Calculated properties

* Cs₂NaRhF₆ in P6₃mc: r2SCAN+rVV10 density ρ 4.98 g/cm³, ΔE vs. competing phases 8 meV atom⁻¹, cohesive energy (E_coh) 4.07 eV atom⁻¹
* Mn₂Ag₁₅O₃ in C2/m: r2SCAN density ρ 9.39 g/cm³, ΔE vs. competing phases 55 meV atom⁻¹, cohesive energy (E_coh) 3.36 eV atom⁻¹, Fermi-level density of states 0.26 per eV per atom
* GeNb₂O₇ in P2/c: r2SCAN density ρ 4.91 g/cm³, ΔE vs. competing phases 49 meV atom⁻¹, cohesive energy (E_coh) 6.18 eV atom⁻¹
* Ca₅Mn₂Sn₂Te₃ in I4/mmm: r2SCAN density ρ 4.44 g/cm³, ΔE vs. competing phases 15 meV atom⁻¹, cohesive energy (E_coh) 3.74 eV atom⁻¹
* Sn₄TeSe₃ in Pm: vdW-DF3-opt2 density ρ 6.13 g/cm³, ΔE vs. competing phases 20 meV atom⁻¹
* Zn₂Sb₂O₇ in Fd3̄m: r2SCAN density ρ 6.34 g/cm³, ΔE vs. competing phases 139 meV atom⁻¹, cohesive energy (E_coh) 4.01 eV atom⁻¹
* Bi₂TiO₄Cl₂ in I4/mmm: HSE06+D3 density ρ 6.82 g/cm³
* LiHC₂O₄·H₂O in P1: r2SCAN+rVV10 density ρ 1.95 g/cm³, ΔE vs. competing phases 49 meV atom⁻¹, cohesive energy (E_coh) 4.81 eV atom⁻¹
* KBaSb in P63/mmc: r2SCAN density ρ 4.22 g/cm³, ΔE vs. competing phases -51 meV atom⁻¹, cohesive energy (E_coh) 2.83 eV atom⁻¹
* Li₉MgB₉ in Cm: r2SCAN density ρ 1.55 g/cm³, ΔE vs. competing phases 31 meV atom⁻¹, cohesive energy (E_coh) 3.96 eV atom⁻¹, Fermi-level density of states 0.16 per eV per atom
* CaWO₄ in I4₁/a: PBEsol density ρ 6.23 g/cm³; vs lab value: density = 6.1 g/cm³ (scheelite, synthetic)
* Lu₂TaO₄(AsO₄) in I4̄: r2SCAN density ρ 8.71 g/cm³